Calculated properties

r2SCAN+rVV10 predicts that CuZn$_2$AlTe$_4$ (space group I$\bar{4}$2m) has an electric field gradient V$_{zz}$ at Cu of 0.57 ×10²¹ V/m², an EFG asymmetry (Cu) of 0.00, a magnitude of the Cu quadrupole coupling constant of 3.04 MHz, a frequency of the uppermost Cu NQR line of 1.52 MHz, an electric field gradient V$_{zz}$ at Zn of -0.169 ×10²¹ V/m² and an EFG asymmetry (Zn) of 0.00. DFT (r2SCAN) gives Ca2Rh4AlSi3 (space group P-4m2) an electric field gradient V$_{zz}$ at Ca of 1.05 ×10²¹ V/m², an EFG asymmetry (Ca) of 0.20, a magnitude of the Ca quadrupole coupling constant of 1.03 MHz, a frequency of the uppermost Ca NQR line of 0.220 MHz, an electric field gradient V$_{zz}$ at Al of -0.62 ×10²¹ V/m² and an EFG asymmetry (Al) of 0.00. r2SCAN+rVV10 predicts that K$_2$PdICl$_3$ (space group Amm2) has an electric field gradient V$_{zz}$ at K of 0.71 ×10²¹ V/m², an EFG asymmetry (K) of 0.60, a magnitude of the K quadrupole coupling constant of 1.04 MHz, a frequency of the uppermost K NQR line of 0.550 MHz, an electric field gradient V$_{zz}$ at I of 66.3 ×10²¹ V/m² and an EFG asymmetry (I) of 0.02. DFT (r2SCAN) predicts that LaHfTaIr2 (space group I-4m2) has an electric field gradient V$_{zz}$ at Ta of 18.0 ×10²¹ V/m², an EFG asymmetry (Ta) of 0.00, a magnitude of the Ta quadrupole coupling constant of 1381 MHz and a frequency of the uppermost Ta NQR line of 296 MHz.